Calculated properties

| Compound | Symmetry | Method | Result | experiment |
|---|---|---|---|---|
| CsKGaCl5 | Imm2 | PET-OMat-S (machine-learned potential) | highest zone-centre vibration of the computed cell 330.7 cm⁻¹ | - |
| monoclinic Cd$_4$Zn$_2$Se$_3$STe$_2$ | C2, no. 5 | HSE06 | highest zone-centre vibration of the computed cell 259.3 cm⁻¹; energy of mixing from Cd2ZnS2Te and Cd2ZnSe2Te in the I-4m2 structure 1.578 meV/atom | - |
| rhombohedral MnO | R3m, no. 160 | HSE06 | highest zone-centre vibration of the computed cell 515.5 cm⁻¹; largest spin moment on one atom 4.189 μB | MnO (rock-salt, Fm-3m): ordered moment = 4.7 μB (for Mn) |